Simulation summary

Q: What does PBEsol+DMFT give for Co6CuAg (Pmm2) (at 7.5 GPa)?
A: The largest lasting moment of a d shell in the paramagnet is 1.219 μB, the largest instantaneous moment of a d shell is 1.724 μB and the mass enhancement of the quasiparticles is 3.047.

Task: estimate the PBEsol result for 2H-barium nickelate (P63/mmc) (-2% (11-20) biaxial strain).
Answer: hole mass (harmonic mean over directions) 1.869 m_e, energy relative to the unstrained cell 7.761 meV/atom and mean in-plane stress, positive in tension -4.681 GPa

Q: What does r2SCAN give for TmAu3(010) (Pmmn) (outermost layer 2 Au, subsurface TmAu)?
A: The work function is 5.01 eV.

Task: estimate the r2SCAN result for ScHfNi2 (Fm-3m).
Answer: unscreened plasma energy of free electrons 5.93 eV, lowest plasmon 13.78 eV, sunlight absorbed by an opaque piece 43 %, daylight through a 10 nm film 39 % and mean interband ε2 from 800 to 2500 nm 14

Task: estimate the r2SCAN+rVV10 shifted to the HSE06 gap result for Tl2ZrI2Cl4 (C2/m).
Answer: refractive index at long wavelengths 2.17, electronic permittivity 4.71, refractive index at 589 nm 2.29, birefringence at long wavelengths 0.034, birefringence at 589 nm 0.047 and Abbe number 13

Q: What does r2SCAN+rVV10 give for RbKCaCl4 (I4mm)?
A: The quadrupole coupling size (K) is 1.54 MHz, the highest NQR line (K) is 0.771 MHz, the field gradient Vzz (Ca) is -0.47 ×10²¹ V/m², the field gradient's asymmetry (Ca) is 0.00, the quadrupole coupling size (Ca) is 0.467 MHz and the highest NQR line (Ca) is 0.100 MHz.

Q: What does r2SCAN with HSE06 band edges give for a N dopant on an O site (NO) in cuspidine (Ca4Si2O7F2) (lattice site 4e (0.44, 0.23, 0.62), growth environment where the defect forms most readily) (remark: further charges may be stable)?
A: The formation energy with Fermi level at valence band top (charge 0) is 2.02 eV and the formation energy with Fermi level at valence band top (charge -1) is 4.60 eV.

Q: What does r2SCAN give for BaPd4Sn12(110) (Im-3)?
A: The surface energy is 0.76 J/m2.